Computed values

Crystal; Space group; Theory; Remark; Result
orthorhombic MgPd₂; Pnma, orthorhombic; EAM (force field); doubtful: it relaxed to a cell whose proportions differ from the given one's by over 8%; "conventional cell volume (Z = 4) 199.5 Å³; volume per atom 16.63 Å³"
L12 LaPd3; Pm-3m; r2SCAN meta-GGA; -; "conventional cell volume 74.16 Å³; number of atoms in the cell 4"
cubic Rb₂NaNF₆; Fm3̄m, cubic; SevenNet-0 (machine-learned potential); -; conventional cell volume (Z = 4) 588.7 Å³
tetragonal WMo₄; I4/m, tetragonal; EAM (force field); -; conventional cell volume (10 atoms) 157.2 Å³
trigonal InGa₂As₂Sb; P3m1, trigonal; MACE-MPA-0 (machine-learned potential); -; "conventional cell volume 167.2 Å³; number of atoms in the cell 6"
melilite-type Ba₂CdGe₂O₇; -; r2SCAN meta-GGA; -; "conventional cell volume 416.8 Å³; number of formula units Z 2; volume per atom 17.37 Å³"
KV2Te2; I4/mmm; r2SCAN+rVV10; -; "conventional cell volume (10 atoms) 254.9 Å³; volume per atom 25.49 Å³"
orthorhombic PtNiZn₂; Pmmm, orthorhombic; MACE-MPA-0 (machine-learned potential); -; conventional cell volume (Z = 1) 53.88 Å³
tetragonal Mg₂Ta₂Sc; I4/mmm, tetragonal; SevenNet-0 (machine-learned potential); -; "conventional cell volume 199.3 Å³; number of formula units Z 2"
monoclinic SrCu(TeO₃)₂; C2/c, monoclinic; r2SCAN meta-GGA; -; conventional cell volume (Z = 4) 662.0 Å³
monoclinic LaY₂Co₄Ga₂; C2/m, monoclinic; DFT (PBEsol); -; "conventional cell volume (Z = 2) 314.1 Å³; volume per atom 17.45 Å³"
hexagonal WMoP₂Br₂; P6̄m2, hexagonal; vdW-DF-cx; -; "conventional cell volume 110.2 Å³; number of atoms in the cell 6"